PBEsol predicts that trigonal Y3InGa2N6 (P3m1, No. 156) has a volume of the unit cell of 183.4 Å³, a number of formula units Z of 1 and a volume per atom of 15.28 Å³. r2SCAN+rVV10 predicts that tetragonal CmOI (P4/nmm, No. 129) has a unit-cell volume (6 atoms) of 147.7 Å³. r2SCAN gives Ta2NbC3 (P-3m1) a unit-cell volume (Z = 1) of 66.96 Å³ and a volume per atom of 11.16 Å³. r2SCAN predicts that orthorhombic B5N4P (Imm2, No. 44) has a cell volume V (Z = 2) of 139.1 Å³. r2SCAN+rVV10 predicts that rhombohedral InGaAsP (R3m, No. 160) has a cell volume V (hexagonal axes, 12 atoms) of 287.9 Å³ and a volume per atom of 23.99 Å³. r2SCAN predicts that cubic perovskite cesium lead bromide has a volume of the unit cell (Z = 1) of 208.9 Å³. rev-vdW-DF2 gives GaB5N5P (P3m1) a unit-cell volume of 111.6 Å³ and a number of formula units Z of 1. PBE predicts that hexagonal DyMn6Sn6 (P6/mmm, No. 191) has a unit-cell volume (13 atoms) of 231.1 Å³. OFR2 gives trigonal SrLaAg2Sb2 (P-3m1, No. 164) a unit cell volume of 162.1 Å³ and a number of atoms in the cell of 6. PET-OMATPES (a learned potential that was trained on r2SCAN), at its own relaxed structure and not DFT's predicts that trigonal MnBr2 (manganese(II) bromide) (P-3m1, No. 164) has a volume of the unit cell (Z = 1) of 84.00 Å³. r2SCAN predicts that tetragonal AgCuIn2Te4 (I-42m, No. 121) has a volume of the conventional unit cell of 513.4 Å³, a number of atoms in the cell of 16 and a volume per atom of 32.09 Å³. vdW-DF-cx gives GeSnO2 (P4mm) a volume of the unit cell of 63.97 Å³ and a number of atoms in the cell of 4.